First-principles data

When tetragonal TlAuS2 [No. 127] is calculated with r2SCAN+rVV10, the ħω_p is 0.47 eV, the root mean square (RMS) electron velocity on the Fermi surface is 2.43 ×10⁵ m/s, the ρ·λ is 557 ×10⁻¹⁶ Ω m², the ω_p,min is 0.44 eV, the ω_p,max is 0.52 eV and the product of bulk resistivity and mean free path (ρ_0λ) along the optimal axis is 473 ×10⁻¹⁶ Ω m².

When monoclinic MnAsTe4 [No. 10] is calculated with r2SCAN+rVV10, the ħω_p is 2.98 eV, the root mean square (RMS) electron velocity on the Fermi surface is 4.20 ×10⁵ m/s, the ρ·λ is 25.2 ×10⁻¹⁶ Ω m², the ω_p,min is 2.63 eV, the ω_p,max is 3.40 eV and the product of bulk resistivity and mean free path (ρ_0λ) along the optimal axis is 20.1 ×10⁻¹⁶ Ω m².

We ran r2SCAN on orthorhombic Sr3Zn3Al2 [No. 63] and found that its ħω_p is 2.98 eV, its root mean square (RMS) electron velocity on the Fermi surface is 4.18 ×10⁵ m/s, its ρ·λ is 25.2 ×10⁻¹⁶ Ω m², its ω_p,min is 2.14 eV, its ω_p,max is 3.55 eV and its product of bulk resistivity and mean free path (ρ_0λ) along the optimal axis is 17.5 ×10⁻¹⁶ Ω m².

We ran r2SCAN on monoclinic Mn2Pt4Zn3 [No. 12] and found that its ħω_p is 3.46 eV, its root mean square (RMS) electron velocity on the Fermi surface is 4.81 ×10⁵ m/s, its ρ·λ is 21.1 ×10⁻¹⁶ Ω m², its ω_p,min is 2.68 eV, its ω_p,max is 4.11 eV and its product of bulk resistivity and mean free path (ρ_0λ) along the optimal axis is 14.6 ×10⁻¹⁶ Ω m².

When monoclinic Y3In2Al4 [No. 12] is calculated with r2SCAN, the ħω_p is 3.67 eV, the root mean square (RMS) electron velocity on the Fermi surface is 5.57 ×10⁵ m/s, the ρ·λ is 22.4 ×10⁻¹⁶ Ω m², the ω_p,min is 3.33 eV, the ω_p,max is 4.07 eV and the product of bulk resistivity and mean free path (ρ_0λ) along the optimal axis is 19.1 ×10⁻¹⁶ Ω m².

We ran r2SCAN on orthorhombic YZrZn3 [No. 63] and found that its ħω_p is 3.66 eV, its root mean square (RMS) electron velocity on the Fermi surface is 3.68 ×10⁵ m/s, its ρ·λ is 14.3 ×10⁻¹⁶ Ω m², its ω_p,min is 2.14 eV, its ω_p,max is 4.86 eV and its product of bulk resistivity and mean free path (ρ_0λ) along the optimal axis is 8.29 ×10⁻¹⁶ Ω m².

When orthorhombic Ni2Cu5Ga [No. 55] is calculated with r2SCAN, the ħω_p is 4.74 eV, the root mean square (RMS) electron velocity on the Fermi surface is 6.07 ×10⁵ m/s, the ρ·λ is 14.6 ×10⁻¹⁶ Ω m², the ω_p,min is 4.42 eV, the ω_p,max is 5.08 eV and the product of bulk resistivity and mean free path (ρ_0λ) along the optimal axis is 12.9 ×10⁻¹⁶ Ω m².

When cubic HfNbMo2 [No. 225] is calculated with r2SCAN, the ħω_p is 7.95 eV, the root mean square (RMS) electron velocity on the Fermi surface is 6.12 ×10⁵ m/s and the ρ·λ is 5.22 ×10⁻¹⁶ Ω m².

We ran r2SCAN on Ta3InC [Cmcm] and found that its ħω_p is 3.27 eV, its root mean square (RMS) electron velocity on the Fermi surface is 4.01 ×10⁵ m/s, its ρ·λ is 21.3 ×10⁻¹⁶ Ω m², its ω_p,min is 3.13 eV, its ω_p,max is 3.46 eV and its product of bulk resistivity and mean free path (ρ_0λ) along the optimal axis is 20.0 ×10⁻¹⁶ Ω m².

When tetragonal WCr3 [No. 123] is calculated with r2SCAN, the ħω_p is 3.85 eV, the root mean square (RMS) electron velocity on the Fermi surface is 6.12 ×10⁵ m/s, the ρ·λ is 21.0 ×10⁻¹⁶ Ω m², the ω_p,min is 3.76 eV, the ω_p,max is 4.03 eV and the product of bulk resistivity and mean free path (ρ_0λ) along the optimal axis is 19.7 ×10⁻¹⁶ Ω m².

We ran r2SCAN on monoclinic Ca2Rh2Al3 [No. 12] and found that its ħω_p is 3.91 eV, its root mean square (RMS) electron velocity on the Fermi surface is 5.32 ×10⁵ m/s, its ρ·λ is 18.0 ×10⁻¹⁶ Ω m², its ω_p,min is 2.89 eV, its ω_p,max is 4.90 eV and its product of bulk resistivity and mean free path (ρ_0λ) along the optimal axis is 12.6 ×10⁻¹⁶ Ω m².

When monoclinic Y4SbAsTe2 [No. 10] is calculated with r2SCAN+rVV10, the ħω_p is 3.74 eV, the root mean square (RMS) electron velocity on the Fermi surface is 6.12 ×10⁵ m/s, the ρ·λ is 22.8 ×10⁻¹⁶ Ω m², the ω_p,min is 3.37 eV, the ω_p,max is 3.92 eV and the product of bulk resistivity and mean free path (ρ_0λ) along the optimal axis is 20.9 ×10⁻¹⁶ Ω m².

When Pd6Ag5As [Immm] is calculated with r2SCAN, the ħω_p is 4.28 eV, the root mean square (RMS) electron velocity on the Fermi surface is 6.48 ×10⁵ m/s, the ρ·λ is 18.2 ×10⁻¹⁶ Ω m², the ω_p,min is 3.92 eV, the ω_p,max is 4.68 eV and the product of bulk resistivity and mean free path (ρ_0λ) along the optimal axis is 15.4 ×10⁻¹⁶ Ω m².

When orthorhombic CuAl [No. 51] is calculated with r2SCAN, the ħω_p is 5.71 eV, the root mean square (RMS) electron velocity on the Fermi surface is 9.71 ×10⁵ m/s, the ρ·λ is 15.7 ×10⁻¹⁶ Ω m², the ω_p,min is 5.44 eV, the ω_p,max is 6.14 eV and the product of bulk resistivity and mean free path (ρ_0λ) along the optimal axis is 13.4 ×10⁻¹⁶ Ω m².

We ran r2SCAN on rhombohedral Ta3Nb4Ni6 [No. 166] and found that its ħω_p is 2.74 eV, its root mean square (RMS) electron velocity on the Fermi surface is 1.98 ×10⁵ m/s, its ρ·λ is 14.2 ×10⁻¹⁶ Ω m², its ω_p,min is 2.55 eV, its ω_p,max is 3.09 eV and its product of bulk resistivity and mean free path (ρ_0λ) along the optimal axis is 11.5 ×10⁻¹⁶ Ω m².

When cubic HoIr [No. 221] is calculated with r2SCAN, the ħω_p is 3.85 eV, the root mean square (RMS) electron velocity on the Fermi surface is 6.50 ×10⁵ m/s and the ρ·λ is 25.9 ×10⁻¹⁶ Ω m².

When Mg5ZnSn [P4/mmm] is calculated with r2SCAN, the ħω_p is 4.92 eV, the root mean square (RMS) electron velocity on the Fermi surface is 8.18 ×10⁵ m/s, the ρ·λ is 17.4 ×10⁻¹⁶ Ω m², the ω_p,min is 4.44 eV, the ω_p,max is 5.14 eV and the product of bulk resistivity and mean free path (ρ_0λ) along the optimal axis is 16.1 ×10⁻¹⁶ Ω m².

We ran r2SCAN on orthorhombic Y3Co4Ge4 [No. 71] and found that its ħω_p is 1.52 eV, its root mean square (RMS) electron velocity on the Fermi surface is 2.43 ×10⁵ m/s, its ρ·λ is 55.6 ×10⁻¹⁶ Ω m², its ω_p,min is 1.30 eV, its ω_p,max is 1.71 eV and its product of bulk resistivity and mean free path (ρ_0λ) along the optimal axis is 43.6 ×10⁻¹⁶ Ω m².

When tetragonal SrY2Ag3 [No. 123] is calculated with r2SCAN, the ħω_p is 4.58 eV, the root mean square (RMS) electron velocity on the Fermi surface is 5.47 ×10⁵ m/s, the ρ·λ is 13.6 ×10⁻¹⁶ Ω m², the ω_p,min is 3.51 eV, the ω_p,max is 5.04 eV and the product of bulk resistivity and mean free path (ρ_0λ) along the optimal axis is 11.5 ×10⁻¹⁶ Ω m².

When BaRh2GeAs [I4mm] is calculated with r2SCAN, the ħω_p is 3.41 eV, the root mean square (RMS) electron velocity on the Fermi surface is 4.61 ×10⁵ m/s, the ρ·λ is 21.0 ×10⁻¹⁶ Ω m², the ω_p,min is 2.56 eV, the ω_p,max is 3.76 eV and the product of bulk resistivity and mean free path (ρ_0λ) along the optimal axis is 17.7 ×10⁻¹⁶ Ω m².

We ran r2SCAN on tetragonal Ba2MgAu4Ge3 [No. 115] and found that its ħω_p is 3.95 eV, its root mean square (RMS) electron velocity on the Fermi surface is 5.89 ×10⁵ m/s, its ρ·λ is 20.1 ×10⁻¹⁶ Ω m², its ω_p,min is 3.20 eV, its ω_p,max is 4.28 eV and its product of bulk resistivity and mean free path (ρ_0λ) along the optimal axis is 17.4 ×10⁻¹⁶ Ω m².

We ran r2SCAN on hexagonal LaRuAl3 [No. 194] and found that its ħω_p is 1.89 eV, its root mean square (RMS) electron velocity on the Fermi surface is 3.65 ×10⁵ m/s, its ρ·λ is 51.5 ×10⁻¹⁶ Ω m², its ω_p,min is 1.54 eV, its ω_p,max is 2.43 eV and its product of bulk resistivity and mean free path (ρ_0λ) along the optimal axis is 30.0 ×10⁻¹⁶ Ω m².

We ran r2SCAN on monoclinic La3Pt4Al7 [No. 12] and found that its ħω_p is 2.95 eV, its root mean square (RMS) electron velocity on the Fermi surface is 3.68 ×10⁵ m/s, its ρ·λ is 22.7 ×10⁻¹⁶ Ω m², its ω_p,min is 2.20 eV, its ω_p,max is 3.92 eV and its product of bulk resistivity and mean free path (ρ_0λ) along the optimal axis is 14.1 ×10⁻¹⁶ Ω m².

We ran r2SCAN on orthorhombic Ti5P3 [No. 62] and found that its ħω_p is 1.86 eV, its root mean square (RMS) electron velocity on the Fermi surface is 1.88 ×10⁵ m/s, its ρ·λ is 28.1 ×10⁻¹⁶ Ω m², its ω_p,min is 1.66 eV, its ω_p,max is 1.98 eV and its product of bulk resistivity and mean free path (ρ_0λ) along the optimal axis is 23.5 ×10⁻¹⁶ Ω m².